Calculated properties

1. tetragonal Sn₄AgCu₃Sr₂ (space group P4̄m2, no. 115): r2SCAN meta-GGA (remark: metallic, and in good metals electrons carry most of the heat) transverse sound velocity 1.86 km s⁻¹, average sound velocity 2.08 km s⁻¹, θ_D 219 K, minimum phonon thermal conductivity 0.51 W/m-K